Calculated properties

Formula, Space group, Method, Result
AgAlSi2As4, I-4, r2SCAN, volume of the unit cell (16 atoms) 356.3 Å³
Sb2AlNP2, P3m1, PBEsol, volume of the unit cell 125.5 Å³; number of formula units Z 1
PbSiGe2, P-4m2, PBE, volume of the unit cell 108.2 Å³; number of formula units Z 1
B2 ScCd, -, LDA, volume of the unit cell 40.48 Å³; number of atoms in the cell 2; volume per atom 20.24 Å³
NbW2S3Se3, Cm, rVV10, volume of the unit cell (Z = 2) 367.8 Å³; volume per atom 20.44 Å³
Ga6AlPSb6, Imm2, r2SCAN, volume of the unit cell 769.7 Å³; number of atoms in the cell 28
Na2Hf6N7, R-3m, r2SCAN+rVV10, volume of the unit cell (hexagonal axes) 591.8 Å³; number of formula units Z 3
TaCoNi2Al4, P4/mmm, MACE-MPA-0 (machine-learned potential), volume of the unit cell (8 atoms) 105.7 Å³
TeSe4I, C2/m, vdW-DF-cx, volume of the unit cell 327.4 Å³; number of atoms in the cell 12
NaCaSiO3(OH), P21, r2SCANh, volume of the unit cell (Z = 2) 184.5 Å³
MnI2, I-42d, r2SCAN+U+rVV10, volume of the unit cell (12 atoms) 467.0 Å³; volume per atom 38.92 Å³
WAg2Ni, Pmmm, HSEsol+SOC, volume of the unit cell 58.68 Å³; number of atoms in the cell 4
KSn2Ge3, Cmcm, r2SCAN, volume of the unit cell (72 atoms) 2004 Å³
Ca2TaPt3Si4, P-4m2, r2SCAN, volume of the unit cell (Z = 1) 178.9 Å³
WMoS4, Pmma, rev-vdW-DF2, volume of the unit cell 215.5 Å³; number of formula units Z 2
MgBe2N2, P-3m1, r2SCAN, volume of the unit cell 37.88 Å³; number of formula units Z 1